According to r2SCAN+U, Ba2 Fe1 O9 V2 [P2$_1$/m, no. 11] has a C46 of -2.9 GPa.
According to r2SCAN meta-GGA, Si4 Ti2 Y1 [Immm, no. 71] has a C11 of 215 GPa, a C12 of 80.1 GPa, a C13 of 91.0 GPa, a C22 of 174 GPa, a C23 of 67.4 GPa and a C33 of 274 GPa.
According to r2SCAN+U, Co1 Lu2 O14 S2 Te2 [P-1, no. 2] has a C44 of 34.5 GPa, a C55 of 29.4 GPa, a C66 of 34.1 GPa, a C14 of -16.4 GPa, a C15 of -7.4 GPa and a C16 of 4.1 GPa.
According to r2SCAN meta-GGA, Ni1 Rh1 Sc2 [Fm-3m, no. 225] has a C11 of 169 GPa, a C12 of 114 GPa and a C44 of 55.0 GPa.